First-principles data

| Formula | Theory | Remark | Binding energy per unit area [meV Å⁻²] | Interlayer spacing [angstrom] | Interface dipole (ID) [eV] |
|---|---|---|---|---|---|
| MoxW1−xS2 (x = 0.5)/PtSSe heterobilayer | r2SCAN+rVV10 | - | 16.1 | 3.45 | 0.0450 |
| MoxW1−xSe2 (x = 0.25)/tungsten sulfoselenide heterobilayer | r2SCAN+rVV10 | - | 17.5 | 3.47 | 0.0227 |
| Mo0.5W0.5Se2 on HfSeS | r2SCAN+rVV10 | - | 15.5 | 3.43 | -0.0471 |
| gallium selenide/germanium diiodide heterobilayer | r2SCAN+rVV10 | - | 10.91 | 3.684 | 0.031 |
| MoTeSe/ZrSSe heterobilayer | r2SCAN+rVV10 | - | 15.6 | 3.48 | -0.0769 |
| MoxW1−xTe2 (x = 0.75)/molybdenum diselenide heterobilayer | r2SCAN+rVV10 | - | 17.3 | 3.70 | -0.0726 |
| MoSi2N4 on GeS | r2SCAN+rVV10 | - | 19.03 | 3.371 | -0.167 |
| bismuth telluride/germanium monohydride heterobilayer | r2SCAN+rVV10 | unreliable, as it has next to no gap | 8.46 | 2.873 | 0.007 |
| MoSi2N4/MoSSe heterobilayer | r2SCAN+rVV10 | - | 19.0 | 3.38 | -0.151 |
| HfNI on MoSSe | r2SCAN+rVV10 | - | 16.5 | 3.68 | -0.0817 |
| MoxW1−xSe2 (x = 0.25)/platinum diselenide heterobilayer | r2SCAN+rVV10 | - | 15.90 | 3.495 | -0.064 |